First-principles data

With r2SCAN+rVV10, we obtain for K2AgInCl6 in P21/c a mean Bader charge (K) of 0.87 e, a mean Bader charge (Ag) of 0.65 e, a mean Bader charge (In) of 1.72 e and a mean Bader charge (Cl) of -0.69 e. With r2SCAN, we obtain for Y3ZnGa3 in C2/m a mean Bader charge (Y) of 1.56 e, a mean Bader charge (Zn) of -0.60 e and a mean Bader charge (Ga) of -1.36 e. With r2SCAN, we obtain for NbVCo in Imma a mean Bader charge (Nb) of 0.71 e, a mean Bader charge (V) of 0.39 e and a mean Bader charge (Co) of -1.10 e. With r2SCAN+rVV10, we obtain for InCl2 in Pnna a mean Bader charge (In) of 1.26 e and a mean Bader charge (Cl) of -0.63 e. Calculations on cubic CsPbI3 with r2SCAN+rVV10 yield a mean Bader charge (Cs) of 0.88 e, a mean Bader charge (Pb) of 0.99 e and a mean Bader charge (I) of -0.63 e. With r2SCAN+rVV10, we obtain for DyAl3Cl12 in P3112 a mean Bader charge (Dy) of 2.14 e, a mean Bader charge (Al) of 2.46 e and a mean Bader charge (Cl) of -0.79 e. With r2SCAN, we obtain for Na4Rh3IrSe8 in R-3m a mean Bader charge (Na) of 0.85 e, a mean Bader charge (Rh) of 0.37 e, a mean Bader charge (Ir) of 0.29 e and a mean Bader charge (Se) of -0.60 e. Calculations on ZnGe2F6 in C2/c with r2SCAN yield a mean Bader charge (Zn) of 1.53 e, a mean Bader charge (Ge) of 1.54 e and a mean Bader charge (F) of -0.77 e. Calculations on Pt6SnBi in P4/mmm with r2SCAN yield a mean Bader charge (Pt) of -0.38 e, a mean Bader charge (Sn) of 1.27 e and a mean Bader charge (Bi) of 1.02 e. With r2SCAN+U, we obtain for SrCuIrO5 in C2/c a mean Bader charge (Sr) of 1.66 e, a mean Bader charge (Cu) of 1.18 e, a mean Bader charge (Ir) of 2.30 e and a mean Bader charge (O) of -1.03 e. Calculations on SrAg2Zn10 in Fmmm with r2SCAN yield a mean Bader charge (Sr) of 1.34 e, a mean Bader charge (Ag) of -0.42 e and a mean Bader charge (Zn) of -0.05 e. With r2SCAN+rVV10, we obtain for C4H6N6O6 in P-1 a mean Bader charge (C) of 0.75 e, a mean Bader charge (H) of 0.61 e, a mean Bader charge (O) of -0.74 e and a mean Bader charge (N) of -0.38 e. With r2SCAN, we obtain for CaLaFe2Ge4 in P1 a mean Bader charge (Ca) of 1.41 e, a mean Bader charge (La) of 1.48 e, a mean Bader charge (Fe) of 0.03 e and a mean Bader charge (Ge) of -0.74 e. With r2SCAN, we obtain for ThNi2B2C in I4/mmm a mean Bader charge (Th) of 2.00 e, a mean Bader charge (Ni) of -0.18 e, a mean Bader charge (B) of 0.41 e and a mean Bader charge (C) of -2.48 e. Calculations on Cs2U3Po2O14 in P-1 with r2SCAN yield a mean Bader charge (Cs) of 0.90 e, a mean Bader charge (U) of 3.04 e, a mean Bader charge (Po) of 2.35 e and a mean Bader charge (O) of -1.11 e. With r2SCAN, we obtain for ordered FeGa0.5Al0.5 in I4/mmm a mean Bader charge (Fe) of -0.53 e, a mean Bader charge (Ga) of -0.35 e and a mean Bader charge (Al) of 1.42 e. Calculations on HfIr6Al5 in Immm with r2SCAN yield a mean Bader charge (Hf) of 1.83 e, a mean Bader charge (Ir) of -2.15 e and a mean Bader charge (Al) of 2.21 e. With r2SCAN, we obtain for BaGe7P12 in R-3 a mean Bader charge (Ba) of 1.52 e, a mean Bader charge (Ge) of 0.57 e and a mean Bader charge (P) of -0.46 e. Calculations on Sr2AmO4 in Pbam with r2SCAN yield a mean Bader charge (Sr) of 1.57 e, a mean Bader charge (Am) of 2.26 e and a mean Bader charge (O) of -1.35 e. With r2SCAN, we obtain for BaInSi in P63/mmc a mean Bader charge (Ba) of 1.22 e, a mean Bader charge (In) of -0.27 e and a mean Bader charge (Si) of -0.95 e. With r2SCAN, we obtain for Zr2TaB6 in P6/mmm a mean Bader charge (Zr) of 1.64 e, a mean Bader charge (Ta) of 1.48 e and a mean Bader charge (B) of -0.79 e. With r2SCAN, we obtain for Ga5As2PS3 in Pmm2 a mean Bader charge (Ga) of 1.02 e, a mean Bader charge (As) of -0.77 e, a mean Bader charge (P) of -0.90 e and a mean Bader charge (S) of -0.88 e. With r2SCAN, we obtain for KH2PO4 in Cc a mean Bader charge (K) of 0.90 e, a mean Bader charge (H) of 0.67 e, a mean Bader charge (P) of 3.87 e and a mean Bader charge (O) of -1.52 e. With r2SCAN, we obtain for YSi in Pnma a mean Bader charge (Y) of 1.50 e and a mean Bader charge (Si) of -1.50 e. With r2SCAN+rVV10, we obtain for C10H12O4 in P21 a mean Bader charge (C) of 0.40 e, a mean Bader charge (H) of 0.06 e and a mean Bader charge (O) of -1.17 e. With r2SCAN+U, we obtain for MgMn4O4F6 in P1 a mean Bader charge (Mg) of 1.79 e, a mean Bader charge (Mn) of 1.92 e, a mean Bader charge (O) of -1.18 e and a mean Bader charge (F) of -0.80 e. Calculations on TlBa2Cu2CmO7 in Pmm2 with r2SCAN+U yield a mean Bader charge (Tl) of 1.36 e, a mean Bader charge (Ba) of 1.56 e, a mean Bader charge (Cu) of 1.09 e, a mean Bader charge (Cm) of 2.11 e and a mean Bader charge (O) of -1.25 e. With r2SCAN, we obtain for Sr4Au2Zn in R-3m a mean Bader charge (Sr) of 1.25 e, a mean Bader charge (Au) of -2.10 e and a mean Bader charge (Zn) of -0.79 e. Calculations on Rb4Ge(P2S6)2 in C2/c with r2SCAN+rVV10 yield a mean Bader charge (Rb) of 0.84 e, a mean Bader charge (Ge) of 1.39 e, a mean Bader charge (P) of 1.47 e and a mean Bader charge (S) of -0.89 e. With r2SCAN, we obtain for ScCoRu2C in P4/mmm a mean Bader charge (Sc) of 1.59 e, a mean Bader charge (Co) of 0.17 e, a mean Bader charge (Ru) of -0.32 e and a mean Bader charge (C) of -1.12 e. With r2SCAN, we obtain for Pd2Pt3Zn4 in P-3m1 a mean Bader charge (Pd) of -0.24 e, a mean Bader charge (Pt) of -0.65 e and a mean Bader charge (Zn) of 0.61 e. Calculations on Sr3AuIn3 in C2/m with r2SCAN yield a mean Bader charge (Sr) of 1.33 e, a mean Bader charge (Au) of -1.39 e and a mean Bader charge (In) of -0.87 e.